Calculated properties

r²SCAN run on CsBa2BiO5 [Immm] finished: volume of the conventional unit cell (Z = 2) = 350.5 Å³
optB88-vdW run on MoC [Cmcm] finished: unit cell volume (8 atoms) = 90.06 Å³
PET-MAD-S 1.6 (machine-learned potential) run on beta-MgAgSb finished: unit cell volume = 133.0 Å³, number of atoms in the cell = 6
EAM (force field) run on C36 TaCo2 [P63/mmc] finished: unit cell volume = 312.4 Å³, number of formula units Z = 8
r²SCAN run on trigonal Ti4Ta9V5Ge6C12 [P3m1] finished: cell volume = 443.2 Å³, number of atoms in the cell = 36
r2SCAN+SOC run on tetragonal HfZrNb2Ge2 [I4mm] finished: volume of the unit cell = 220.9 Å³, number of formula units Z = 2
r²SCAN run on orthorhombic NaLi2Se9 [Imm2] finished: unit-cell volume (Z = 2) = 591.0 Å³
GGA-PBEsol run on orthorhombic LiCaC2N [Cmc21] finished: cell volume (20 atoms) = 233.4 Å³
MACE-MPA-0 (machine-learned potential) run on rhombohedral LuZn2SbO6 [R3] finished: unit-cell volume (hexagonal axes) = 363.7 Å³, number of atoms in the cell = 30
r2SCAN+rVV10 run on Ba3CuPaS6 [Cc] finished: volume of the unit cell = 1210 Å³, number of atoms in the cell = 44
PBE+U run on orthorhombic EuSrZr2O6 [Cmmm] finished: volume of the unit cell (Z = 2) = 285.0 Å³, volume per atom = 14.25 Å³
r²SCAN run on tetragonal La2ZnO2S2 [P42/nmc] finished: unit cell volume (Z = 2) = 270.2 Å³
MACE-MPA-0 (machine-learned potential) run on CsGeSb [P3m1] finished: unit cell volume (Z = 1) = 107.8 Å³, volume per atom = 35.94 Å³
GFN1-xTB (tight binding) run on trigonal Sn4Ge7Si [P3m1] finished: unit cell volume = 321.4 Å³, number of formula units Z = 1, volume per atom = 26.78 Å³
PET-OMAD-S (machine-learned potential) run on zinc-blende GaN finished: conventional cell volume = 91.07 Å³, number of atoms in the cell = 8
r²SCAN run on monoclinic PtSeO4 [C2/c] finished: volume of the conventional unit cell (24 atoms) = 388.1 Å³
r2SCAN+rVV10 run on cubic ScRuNiGa [F-43m] finished: cell volume V (16 atoms) = 224.9 Å³, volume per atom = 14.06 Å³
GGA-PBE run on CrMnSb2 [P-3m1] finished: unit cell volume = 80.53 Å³, number of formula units Z = 1
HSE run on orthorhombic BaSn2O3 [Imma] finished: unit cell volume = 518.7 Å³, number of formula units Z = 4
PET-OMat-S+D3(BJ) (machine-learned potential) run on FeSCl7 [P1] finished: unit cell volume (Z = 2) = 471.9 Å³
GGA-PBEsol run on ThAl2 [P6/mmm] finished: unit cell volume (3 atoms) = 68.37 Å³
PET-OMAD-S+D3(BJ) (machine-learned potential) run on orthorhombic BaYAgTe3 [Cmcm] finished: volume of the conventional unit cell = 702.4 Å³, number of formula units Z = 4
r2SCAN+rVV10 run on BeSnP2 [I-42d] finished: cell volume (Z = 4) = 315.8 Å³
PBE0 run on triclinic Hf7Ru(P2O7)8 [P1] finished: volume of the unit cell = 1178 Å³, number of formula units Z = 1, volume per atom = 14.72 Å³
r²SCAN run on tetragonal SrSnSe2 [P4/mmm] finished: cell volume (Z = 1) = 117.3 Å³, volume per atom = 29.32 Å³
PET-OMat-S (machine-learned potential) run on monoclinic Ti4MoWAl6 [C2/m] finished: unit-cell volume = 380.1 Å³, number of formula units Z = 2, volume per atom = 15.84 Å³
PBEsol+D3(BJ) run on orthorhombic Hg2MgTe3 [Imm2] finished: volume of the conventional unit cell = 395.8 Å³, number of atoms in the cell = 12, volume per atom = 32.99 Å³
r²SCAN run on trigonal Ba2NiPt2 [P-3m1] finished: unit cell volume (Z = 1) = 159.9 Å³, volume per atom = 31.99 Å³
r²SCAN run on hexagonal LaOs3Si2 [P6/mmm] finished: unit cell volume = 101.6 Å³, number of formula units Z = 1
GGA-PBEsol run on Gd2CN2O2 [P-3m1] finished: unit cell volume (Z = 1) = 99.73 Å³
MEAM (force field) run on rhombohedral V4Pt [R-3m] finished: conventional cell volume (hexagonal axes, Z = 3) = 211.6 Å³, volume per atom = 14.11 Å³
PET-OMAD-S (machine-learned potential) run on rhombohedral YIn3GaN5 [R3m] finished: volume of the conventional unit cell (hexagonal axes) = 454.6 Å³, number of formula units Z = 3